compound, symmetry, method, magnetic moment per formula unit [μB]
Re3InAs5Te, Fmm2, r²SCAN+rVV10, 0.00